compound; symmetry; system; functional; result
La2RuIr3; P63/mmc; -; r²SCAN; "G-modulus 57.7 GPa; modulus of elasticity in tension 156 GPa; Poisson coefficient 0.35; volumetric mass density 13.9 g/cm³; bulk modulus of elasticity 177 GPa; A^U 0.40"
PrSF; P4/nmm; calculated at 600 K; r²SCAN; "force from third-order IFCs as % of that from second-order IFCs at classical thermal displacements 21; four-phonon scattering as a percentage of all scattering of heat-carrying phonons 9; percentage contribution of tunneling to thermal conductivity 8"
NiRh2; P4/nmm; -; r²SCAN; "ħω_p 6.90 eV; root-mean-square Fermi velocity 4.49 ×10⁵ m/s; bulk resistivity × electron mean free path 5.09 ×10⁻¹⁶ Ω m²; lowest plasma frequency ω_p 5.70 eV; ω_p,max 7.43 eV; resistivity–mean free path product along the best axis 4.31 ×10⁻¹⁶ Ω m²"
WMn2B2; Amm2; -; r²SCAN; B_0 226 GPa
CaMg3SiN4; I41/a; manganese incorporated on the magnesium sublattice (Mn_Mg), 16f (0.02, 0.09, 0.06); r²SCAN with HSE06 band edges; "number of unpaired electrons in the +3 charge state 2; number of unpaired electrons in the +2 charge state 3; number of unpaired electrons in the +1 charge state 4; number of unpaired electrons in the 0 charge state 5; number of unpaired electrons in the -1 charge state 4"
La3RhPd2Sn3; P-62m; -; r²SCAN; "4d-projected electron count per Pd site in the occupied bands 9.2; mean energy of the filled palladium 4d states measured from the Fermi level -3.32 eV; 5s-projected electron count per Sn site in the occupied bands 1.3; mean energy of the filled tin 5s states measured from the Fermi level -7.40 eV; 5p-projected electron count per Sn site in the occupied bands 2.7; mean energy of the filled tin 5p states measured from the Fermi level -2.40 eV"
BaCo(SeO3)2; C2/c; -; r²SCAN+U; "elastic constant C44 31.8 GPa; elastic constant C55 16.3 GPa; elastic constant C66 19.4 GPa; elastic constant C15 -15.3 GPa; elastic constant C25 -12.1 GPa; elastic constant C35 -17.6 GPa"
Zr2Co2Pt; P4/mbm; -; r²SCAN; B_0 161 GPa
Pd6Cu2Ag; P-6m2; -; r²SCAN; "real dielectric function ε_1(633 nm) -9.6; ε″(633 nm) 17"
Li4HF3; Pm-3m; -; G0W0+BSE; "electron–hole binding energy of the lowest direct excitonic state 1.716 eV; first bright exciton energy E_X 9.498 eV; 589 nm refractive index with excitonic contributions included 1.503"
SmPdSb; P63/mmc; -; r²SCAN; "electric field gradient V_zz at Pd 10.5 ×10²¹ V/m²; EFG asymmetry (Pd) 0.00; Pd quadrupolar coupling magnitude 168 MHz; frequency of the uppermost Pd NQR line 50.4 MHz; electric field gradient V_zz at Sb -7.43 ×10²¹ V/m²; EFG asymmetry (Sb) 0.00"
BaZnCl4; Pbcn; neutral barium vacancy (V_Ba), calculated in a cell of 24 atoms; HSE06; "calculated largest energy gap near the Fermi level 5.397 eV; calculated HOMO-LUMO energy gap ΔE_HL 0.000 eV; total magnetic moment per cell 2 μB; maximum spin magnetic moment on a single atom 0.281 μB"